First-principles data

ScRuGe in P6̄2m, no. 189 was studied in r2SCAN, where its average Sc Bader charge equals 1.58 e, its average Ru Bader charge equals -0.81 e and its average Ge Bader charge equals -0.77 e. Within r2SCAN+rVV10 and r2SCAN, NaB(OH)₄ in P2₁/c, no. 14 is found to have a Frohlich constant for electrons of 2.56, an electron polaron stabilization energy of 192 meV, an effective mass of the electron polaron of 0.92 m_0, a valence-band Fröhlich constant of 9.69 and a ⟨ħω_LO⟩ of 73 meV. Within r2SCAN, Rh₂Pt₉Ag in P4/mmm, no. 123 is found to have a Rh-projected spin moment magnitude from a calculation with spin-orbit coupling of 0.49 μB. Within r2SCAN, the (201̄) face of Y₂MoCrSi₂C in Cm, no. 8 (Cr-terminated, with Si beneath and, on the other side, Y-terminated, with C beneath) is found to have an average surface energy of 2.23 J m⁻² and an average of the principal surface stresses (mean of both faces, tension positive) of 0.3 N/m.